Calculated properties

Th2Co9Ni8 (R-3m); DFT-r2SCAN; magnetic moment 17.76 μB per formula unit
CsCoS₂ (Immm); DFT-HSE06 (remark: other calculations of this phase find no net moment); magnetic moment 4.0 μB per formula unit
Mn₂Fe₃Pt₃ (R-3m); vdW-DF2 (remark: not the ground state); magnetic moment per formula unit 15.11 μB
CaV₂O₄ (Fd-3m); SCAN (remark: another spin order may be lower); total magnetic moment 4.00 μB per formula unit
NbReS₄ (P-6m2); r2SCAN+rVV10; net magnetic moment 0.36 μB per formula unit
Ta2V3Si (P63/mmc); DFT-PBE; net magnetic moment 0.00 μB per formula unit
KAgSe (Cmcm); r2SCAN+rVV10; net magnetic moment 0.00 μB/formula unit
Sc₂ZrTiCo₄ (P4/mmm); DFT-r2SCAN (remark: doubtful; another spin order may be lower); total spin moment 2.25 μB/formula unit
half-Heusler TiPtSn (F-43m); DFT-HSE06; M_tot 0.00 μB per formula unit
Ba₂EuCd₃O₆ (P6₃22); PBE+U (remark: another spin order may be lower); total spin moment 6.97 μB/formula unit
Mg₂NbN₃ (C2/c); r2SCAN+rVV10; net magnetic moment 0.00 μB/formula unit
GaAlS₂ (R3m); r2SCAN+rVV10; net moment per formula unit 0.00 μB
Mn₂N (I4₁/amd); DFT-r2SCAN; total magnetic moment 0.00 μB/formula unit
ZrMnZnCu₃ (R3m); DFT-HSE06 (remark: another spin order may be lower); total spin moment 3.94 μB/formula unit
Ba₄Sc₂Fe₂O₉ (Fmmm); DFT-r2SCAN; M_tot 0.00 μB per formula unit
ThAs (Fm-3m); DFT-PBEsol; total magnetic moment per formula unit 0.00 μB
Os₂Ge₃ (P-4c2); DFT-r2SCAN; magnetic moment 0.00 μB/formula unit
Ag₃Sn₆As (Pm); DFT-r2SCAN; total spin moment 0.00 μB per formula unit
ScSeBr (Pmmn); HSE06+D3; M_tot 0.00 μB per formula unit
Ag₃AuS₂ (R-3m); DFT-r2SCAN; magnetic moment 0.00 μB/formula unit
Ni₂Al (P-3m1); DFT-r2SCAN; net magnetic moment 0.00 μB per formula unit
cubic GdAlO₃; DFT-PBE (remark: other calculations of this phase find no net moment); net moment 7.0 μB/formula unit
Co₃Ni₃Cu (Cm); DFT-PBEsol (remark: another spin order may be lower); total spin moment 6.74 μB/formula unit
NbVSe₅ (P2₁/m); r2SCAN+rVV10; net magnetic moment 1.67 μB per formula unit